Simulation summary

At the vdW-DF3-opt1 level, Cs$_{2}$RbAsF$_{6}$ in No. 225 shows a VRH Poisson's ratio of 0.332, a longitudinal sound speed in the polycrystalline material of 3.575 km/s, a shear sound speed (polycrystalline) of 1.793 km/s and a θ$_{D}$ from elastic constants of 218.8 K.
According to DFT-HSE06, ordered Ba$_{0.5}$Sr$_{0.25}$Ca$_{0.25}$ in No. 216 has a VRH Poisson's ratio of 0.238.
According to DFT-r2SCAN, antiperovskite Cr$_{3}$GaN has a VRH Poisson's ratio of 0.299, a longitudinal sound speed in the polycrystalline material of 7.638 km/s, a shear sound speed (polycrystalline) of 4.092 km/s and a θ$_{D}$ from elastic constants of 611.7 K.
At the DFT-PBEsol level, NaH in Fm-3m shows a VRH Poisson's ratio of 0.170, a longitudinal sound speed in the polycrystalline material of 5.955 km/s, a shear sound speed (polycrystalline) of 3.756 km/s and a θ$_{D}$ from elastic constants of 513.6 K.